Calculated properties

Formula & Space group & Case & Functional & Remark & Result \\
\hline
monoclinic SnAgAsTe3 & P21/m & electrons in the conduction band & HSE06 with spin–orbit coupling & - & Seebeck coefficient S at T = 300 K and doping concentration 1e+18 cm⁻³ -500 μV/K; Seebeck coefficient S at T = 300 K and doping concentration 1e+19 cm⁻³ -308 μV/K; Seebeck coefficient S at T = 300 K and doping concentration 1e+20 cm⁻³ -140 μV/K; Seebeck coefficient S at T = 300 K and doping concentration 1e+21 cm⁻³ -35 μV/K \\
orthorhombic Al2BaO4 & Ama2 & electrons in the conduction band & HSE06 with spin–orbit coupling & - & Seebeck coefficient S at T = 300 K and doping concentration 1e+18 cm⁻³ -392 μV/K; Seebeck coefficient S at T = 300 K and doping concentration 1e+19 cm⁻³ -202 μV/K; Seebeck coefficient S at T = 300 K and doping concentration 1e+20 cm⁻³ -63 μV/K \\
rhombohedral ZrBr & R-3m & electrons in the conduction band & r²SCAN with spin–orbit coupling & The undoped crystal's own electrons and holes change the coefficient by 10 μV/K or more up to 10²¹ per cm³ at 300 K, up to 10²¹ at 600 K and up to 10²¹ at 900 K, and the second set's often at heavier doping and lower temperature too. Those values, of which some even have their sign reversed, hang on the gap, and on giving electrons and holes the same relaxation time. r2SCAN usually makes a gap too narrow. HSE06 gives these bands a gap of 0.13 eV & Seebeck coefficient S at T = 300 K and doping concentration 1e+20 cm⁻³ -63 μV/K; Seebeck coefficient S at T = 300 K and doping concentration 1e+21 cm⁻³ -148 μV/K \\
C12H12Br2CdN2O2 & P-1 & electrons & HSE06 with spin–orbit coupling & - & Seebeck coefficient S at T = 300 K and doping concentration 1e+18 cm⁻³ -604 μV/K; Seebeck coefficient S at T = 300 K and doping concentration 1e+19 cm⁻³ -407 μV/K; Seebeck coefficient S at T = 300 K and doping concentration 1e+20 cm⁻³ -217 μV/K; Seebeck coefficient S at T = 300 K and doping concentration 1e+21 cm⁻³ -54 μV/K \\
chalcopyrite-type CuPN2 & - & electrons in the conduction band & HSE06 with spin–orbit coupling & - & Seebeck coefficient S at T = 300 K and doping concentration 1e+18 cm⁻³ -374 μV/K; Seebeck coefficient S at T = 300 K and doping concentration 1e+19 cm⁻³ -186 μV/K; Seebeck coefficient S at T = 300 K and doping concentration 1e+20 cm⁻³ -55 μV/K \\
monoclinic Sr2GeTe2S2 & P21/m & mobile holes (h⁺) & r²SCAN with spin–orbit coupling & The undoped crystal's own electrons and holes change the coefficient by 10 μV/K or more up to 10¹⁸ per cm³ at 600 K and up to 10¹⁹ at 900 K, and the second set's often at heavier doping and lower temperature too. Those values hang on the gap, and on giving electrons and holes the same relaxation time. r2SCAN usually makes a gap too narrow. HSE06 gives these bands a gap of 0.99 eV & Seebeck coefficient S at T = 300 K and doping concentration 1e+18 cm⁻³ 408 μV/K; Seebeck coefficient S at T = 300 K and doping concentration 1e+19 cm⁻³ 218 μV/K; Seebeck coefficient S at T = 300 K and doping concentration 1e+20 cm⁻³ 78 μV/K \\
monoclinic HfAsO4F & C2/m & electrons in the conduction band & r²SCAN with spin–orbit coupling & - & Seebeck coefficient S at T = 300 K and doping concentration 1e+18 cm⁻³ -582 μV/K; Seebeck coefficient S at T = 300 K and doping concentration 1e+19 cm⁻³ -386 μV/K; Seebeck coefficient S at T = 300 K and doping concentration 1e+20 cm⁻³ -208 μV/K; Seebeck coefficient S at T = 300 K and doping concentration 1e+21 cm⁻³ -74 μV/K \\
ullmannite-type IrSbSe & P213 & electrons & HSE06 with spin–orbit coupling & - & Seebeck coefficient S at T = 300 K and doping concentration 1e+18 cm⁻³ -659 μV/K; Seebeck coefficient S at T = 300 K and doping concentration 1e+19 cm⁻³ -461 μV/K; Seebeck coefficient S at T = 300 K and doping concentration 1e+20 cm⁻³ -268 μV/K; Seebeck coefficient S at T = 300 K and doping concentration 1e+21 cm⁻³ -111 μV/K \\
monoclinic BaTeO4 & P21/c & mobile holes (h⁺) & HSE06 with spin–orbit coupling & - & Seebeck coefficient S at T = 300 K and doping concentration 1e+18 cm⁻³ 629 μV/K; Seebeck coefficient S at T = 300 K and doping concentration 1e+19 cm⁻³ 432 μV/K; Seebeck coefficient S at T = 300 K and doping concentration 1e+20 cm⁻³ 248 μV/K; Seebeck coefficient S at T = 300 K and doping concentration 1e+21 cm⁻³ 126 μV/K \\
orthorhombic HfSr2S4 & Pbam & electrons in the conduction band & HSE06 with spin–orbit coupling & - & Seebeck coefficient S at T = 300 K and doping concentration 1e+18 cm⁻³ -477 μV/K; Seebeck coefficient S at T = 300 K and doping concentration 1e+19 cm⁻³ -283 μV/K; Seebeck coefficient S at T = 300 K and doping concentration 1e+20 cm⁻³ -119 μV/K; Seebeck coefficient S at T = 300 K and doping concentration 1e+21 cm⁻³ -43 μV/K \\
In2O(PO4) & P-1 & holes & HSE06 with spin–orbit coupling & - & Seebeck coefficient S at T = 300 K and doping concentration 1e+18 cm⁻³ 695 μV/K; Seebeck coefficient S at T = 300 K and doping concentration 1e+19 cm⁻³ 497 μV/K; Seebeck coefficient S at T = 300 K and doping concentration 1e+20 cm⁻³ 300 μV/K; Seebeck coefficient S at T = 300 K and doping concentration 1e+21 cm⁻³ 111 μV/K \\
monoclinic AlAgGe2O6 & C2/c & electrons in the conduction band & r²SCAN with spin–orbit coupling & - & Seebeck coefficient S at T = 300 K and doping concentration 1e+18 cm⁻³ -380 μV/K; Seebeck coefficient S at T = 300 K and doping concentration 1e+19 cm⁻³ -191 μV/K; Seebeck coefficient S at T = 300 K and doping concentration 1e+20 cm⁻³ -58 μV/K \\